Calculated properties

When a (0001)-oriented Ba2MgH6 surface [No. 164] (top layer Ba, then 3 H) is calculated with DFT-r2SCAN, the tensile surface stress τ averaged over in-plane directions is 0.3 N/m.